Computed values

| crystal | symmetry | theory | result |
|---|---|---|---|
| Br1 Hg4 I7 | No. 2 | r2SCAN+rVV10 | unit cell volume (24 atoms) 945.4 Å³ |
| Ca1 Ga2 Te4 | No. 66 | DFT-r2SCAN | unit cell volume (Z = 4) 894.0 Å³ |
| Ta2NbC2Si | I4mm | DFT-PBEsol | volume of the conventional unit cell (12 atoms) 165.6 Å³ |
| Au2 C1 Mo1 O6 | No. 2 | r2SCAN+rVV10 | cell volume V 2213 Å³; number of formula units Z 16 |
| Al2 Sc1 Zn1 | No. 216 | DFT-r2SCAN | volume of the unit cell (Z = 4) 271.8 Å³; volume per atom 16.99 Å³ |
| Mg2AsN3 | Cmc21 | PET-OMAD-S (machine-learned potential) | cell volume (24 atoms) 292.5 Å³; volume per atom 12.19 Å³ |
| tetragonal silicon disulfide | - | DFT-r2SCAN | conventional cell volume 267.4 Å³; number of formula units Z 4 |
| C3 Cr2 Ta4 | No. 156 | PET-OMat-S (machine-learned potential) | conventional cell volume 113.7 Å³; number of formula units Z 1 |